With DFT-HSE06, we obtain for MgIn2Se4 (magnesium indium selenide) (I422) a calculated smallest direct gap of 0.696 eV. Calculations on Al2PSb (R3m) (+0.75% uniaxial strain along [0001]) with optB88-vdW yield a calculated smallest direct gap of 0.482 eV.